Calculations on Al2AgMgSr (No. 44) with LDA yield a cell volume (10 atoms) of 221.0 Å³ and a volume per atom of 22.10 Å³.
Calculations on TiLi3B4H (No. 187) with r²SCAN yield a cell volume of 93.33 Å³ and a number of formula units Z of 1.
Calculations on ZrLu3BaN5 (No. 160) with r²SCAN yield a cell volume (hexagonal axes) of 432.3 Å³ and a number of formula units Z of 3.
Calculations on FePbRbBr5 (No. 15) with r2SCAN+U+rVV10 yield a cell volume of 1156 Å³, a number of atoms in the cell of 32 and a volume per atom of 36.12 Å³.
With GGA-PBEsol, we obtain for InCuPtMg (No. 216) a cell volume of 256.5 Å³, a number of atoms in the cell of 16 and a volume per atom of 16.03 Å³.
With HSE06, we obtain for AlHfSe (No. 129) a cell volume (6 atoms) of 115.5 Å³.
With r²SCAN, we obtain for SrScZn2Ga2 (P-3m1) a cell volume (6 atoms) of 125.1 Å³.
With r2SCAN+rVV10, we obtain for Nb3Bi2Te5 (No. 160) a cell volume (hexagonal axes, 60 atoms) of 1484 Å³.
With PET-OMat-S (machine-learned potential), we obtain for SnCd4S4Te (No. 160) a cell volume (hexagonal axes) of 692.4 Å³ and a number of formula units Z of 3.
Calculations on AlScN2 (No. 166) with LDA yield a cell volume (hexagonal axes) of 113.8 Å³, a number of formula units Z of 3 and a volume per atom of 9.483 Å³.
With HSE06+D3(BJ), we obtain for ordered In0.25Ga0.75Te0.25Se0.5S0.25 (No. 8) a cell volume of 408.8 Å³ and a number of atoms in the cell of 16.
With LDA, we obtain for YSAt (No. 11) a cell volume (6 atoms) of 199.0 Å³.
Calculations on Zr4CuS8 (No. 156) with r²SCAN yield a cell volume of 281.7 Å³ and a number of formula units Z of 1.
With EAM (force field), we obtain for Ta2Ni (No. 225) a cell volume of 199.9 Å³ and a number of atoms in the cell of 12.
With r²SCAN, we obtain for Rh3Ru (No. 221) a cell volume of 54.60 Å³ and a number of atoms in the cell of 4.
Calculations on GaIr6Hf (No. 225) with r²SCAN yield a cell volume (Z = 4) of 473.6 Å³.